Calculated properties

rhombohedral C2NbTi3 (R-3m) by DFT-r2SCAN → volume of the unit cell (hexagonal axes) 483.8 Å³, number of atoms in the cell 36